Calculated properties

CaCrO4 (space group I41/amd), interstitial Ca | r2SCAN with HSE06 band edges (remark: further charges may be stable) | emission FWHM at 300 K for hole capture in charge state +1 0.48 eV